DFT results

According to PET-OMAD-S (machine-learned potential), BaLaCu2Ge2 (space group P4mm) has a cell volume of 138.7 Å³, a number of atoms in the cell of 6 and a volume per atom of 23.12 Å³.
At the r2SCAN meta-GGA level, hexagonal ZrTiCSb (space group P-6m2, #187) shows a cell volume (Z = 2) of 131.6 Å³.
At the rVV10 level, monoclinic Ca2MnRe3O16 (space group Cm, #8) shows a cell volume of 691.5 Å³ and a number of atoms in the cell of 44.
According to PET-OMat-S (machine-learned potential), orthorhombic HfTiSi4 (space group Amm2, #38) has a cell volume (12 atoms) of 184.9 Å³.